r2SCAN-L run on NbRu4Al3 (Cmmm) (remark: doubtful: it includes the strain energy of another functional's geometry) finished: energy relative to the P4/mmm ordering = 9.972 meV per atom